Calculations on CaRuPb2O6 in R-3 with PBEsol yield a unit-cell volume (hexagonal axes, Z = 3) of 405.9 Å³. With PBEsol, we obtain for monoclinic HfNbVN3 in Cm, No. 8 a unit-cell volume (12 atoms) of 123.6 Å³. Calculations on tetragonal PrBe2Si2 in I4/mmm, No. 139 with PBE yield a unit-cell volume of 158.0 Å³, a number of atoms in the cell of 10 and a volume per atom of 15.80 Å³. Calculations on Ba2Ag2Te3 in C2/m with r2SCAN+rVV10 yield a unit-cell volume (Z = 4) of 929.0 Å³ and a volume per atom of 33.18 Å³. Calculations on monoclinic Cu2HfSe3 in C2/m, No. 12 with HSE06 yield a unit-cell volume (Z = 4) of 510.7 Å³ and a volume per atom of 21.28 Å³. With HSE06, we obtain for Ba2AsCl in P4/mmm a unit-cell volume (Z = 1) of 143.8 Å³. With PET-OMat-S (machine-learned potential), we obtain for monoclinic Pb3SnSeTe2S in C2, No. 5 a unit-cell volume of 1022 Å³ and a number of formula units Z of 4. Calculations on cubic Os2NbGa in Fm-3m, No. 225 with r2SCAN yield a unit-cell volume (16 atoms) of 238.9 Å³ and a volume per atom of 14.93 Å³. Calculations on cubic Cs2GeCl6 in Fm-3m, No. 225 with r2SCAN+D3(BJ)-ATM yield a unit-cell volume (36 atoms) of 1071 Å³. Calculations on tetragonal TiAgAl5 in P4/mmm, No. 123 with EAM (force field) yield a unit-cell volume of 129.4 Å³ and a number of formula units Z of 1. With PBEsol, we obtain for tetragonal YRu2Ge2 in I4/mmm, No. 139 a unit-cell volume (10 atoms) of 173.2 Å³. Calculations on tetragonal ScTi2N3 in I4/mmm, No. 139 with r2SCAN yield a unit-cell volume of 120.6 Å³ and a number of formula units Z of 2. Calculations on 2H-WSSe with optB88-vdW yield a unit-cell volume of 118.5 Å³, a number of formula units Z of 2 and a volume per atom of 19.75 Å³. With r2SCAN, we obtain for rhombohedral La2MnSn in R3m, No. 160 (remark: not the ground state) a unit-cell volume (hexagonal axes, 12 atoms) of 351.0 Å³. With r2SCAN, we obtain for rhombohedral Co2NiAu6Ga6 in R3, No. 146 a unit-cell volume (hexagonal axes, 45 atoms) of 744.1 Å³. Calculations on half-Heusler MgAgAs with LDA yield a unit-cell volume (Z = 4) of 230.6 Å³ and a volume per atom of 19.21 Å³.